Simulation summary

[r²SCAN+rVV10] ScInS3 in Cmc21: isochoric specific heat at 298 K = 0.441 J/(g K)